First-principles data

We ran PBEsol+DMFT on CoCu in P3m1 and found that its Sommerfeld parameter γ is 16.822 mJ/(mol K²).

We ran DFT (r2SCAN) on orthorhombic Ti3Ta2Mo3 in Immm, no. 71 and found that its energy above the convex hull is 94 meV/atom, its E_coh per atom is 5.90 eV per atom, its N(EF) is 1.23 per eV per atom, its bare Sommerfeld coefficient is 23.28 mJ/(mol K²), its density is 9.99 g/cm3 and its energy of formation including the spin-orbit interaction is -0.043 eV per atom.

When orthorhombic Sc2Ir5Sn in Pbam, no. 55 is calculated with DFT (r2SCAN), the energy above the convex hull is 0.0 meV/atom, the E_coh per atom is 6.60 eV per atom, the N(EF) is 0.40 per eV per atom, the bare Sommerfeld coefficient is 7.60 mJ/(mol K²), the density is 15.4 g/cm3 and the energy of formation including the spin-orbit interaction is -0.716 eV per atom.

When a-Ag20Ge19Si11S50 (at.%) is calculated with r2SCAN+rVV10 (remark: a learned potential made the glass), the vibrational entropy at 300 K is 4.13 k_B per atom and the phonon zero-point energy is 38.5 meV/atom.

We ran DFT (r2SCAN) on amorphous Mo54W6B40 alloy (at.%) (remark: a learned potential made the glass) and found that its N(EF) is 0.47 per eV per atom and its unrenormalized Sommerfeld coefficient γ is 1.3 ×10⁻⁴ k_B/K per atom.

We ran DFT (r2SCAN) on YNi2Al3 in P6/mmm and found that its energy above the convex hull is 0.0 meV/atom, its E_coh per atom is 4.72 eV per atom, its N(EF) is 0.36 per eV per atom, its bare Sommerfeld coefficient is 5.10 mJ/(mol K²) and its density is 5.07 g/cm3.

We ran PBEsol+DMFT on tetragonal LuCoPO in P4/nmm, no. 129 (under biaxial strain of +0.75% in the (001) plane) and found that its Sommerfeld parameter γ is 9.348 mJ/(mol K²).

We ran DFT (r2SCAN) on tetragonal Rh2MoIn in P4/mmm, no. 123 and found that its energy above the convex hull is 57 meV/atom, its E_coh per atom is 5.02 eV per atom, its N(EF) is 0.52 per eV per atom, its bare Sommerfeld coefficient is 4.88 mJ/(mol K²) and its density is 11.18 g/cm3.